| Compound | Space group | System | Method | Remark | Result | experiment |
|---|---|---|---|---|---|---|
| Ti7C | P3m1 | - | r2SCAN | - | volume per atom 16 Å^3/atom | - |
| Pb2CaP2 | P-3m1, trigonal | using the CaCd2P2 cell parameters | r2SCAN | - | density of states N(E) averaged over approximately EF ± 0.2 eV 0.230 states/eV per atom | - |
| Rh2SrSb2 | I4/mmm, tetragonal | - | r2SCAN | - | density ρ 7.80 g/cm³; cohesion energy 4.29 eV atom⁻¹; density of states at the Fermi level 0.639 per eV per atom | - |
| Zn2CdSe2Te | P3m1, trigonal | - | PBE | - | elastic tensor component C13 29.08 GPa; elastic tensor component C33 89.55 GPa; elastic tensor component C44 17.71 GPa; Poisson's ratio (Voigt–Reuss–Hill average) 0.311; vL (polycrystal) 3.751 km s⁻¹; aggregate shear-wave velocity VS 1.966 km s⁻¹ | - |
| CaC2 | P3121 | - | HSE06 | - | calculated lowest direct bandgap 4.00 eV | - |
| ZnNa2 | I4/mcm, tetragonal | - | optB88-vdW | - | wavenumber of the lowest-lying optical phonon at the Brillouin zone centre (negative if imaginary) 79.42 1/cm | - |
| 3C-SiC | F-43m | - | TPSS | - | calculated direct gap Eg,dir 4.622 eV | smallest direct gap = 6.0 eV (3C, 298 K) |
| AgNa3O | Pm-3m, cubic | - | r2SCAN | - | Poisson's ratio (Voigt–Reuss–Hill average) 0.235; vL (polycrystal) 4.655 km s⁻¹; aggregate shear-wave velocity VS 2.741 km s⁻¹; Debye temperature ΘD from the average sound velocity 337.1 K | - |
| WTi2C3 | P6_3/mmc, hexagonal | - | r2SCAN | - | heat of formation -0.7 eV atom⁻¹ | - |
| Ba2NdNbO6 | C2/m | - | r2SCAN | 4f moments left out | net magnetic moment μ 0.0 μB/atom | - |
| CoRuSi2 | P4/mmm, tetragonal | - | PET-OMAD-S (machine-learned potential) | - | volume per atom 11 Å^3/atom | - |
| C | R-3m, rhombohedral | -4.5% biaxial strain parallel to (0001) | r²SCAN+rVV10 | - | E(ε) − E(0) 160.8 meV/atom; average in-plane stress (tensile positive) -71.85 GPa | - |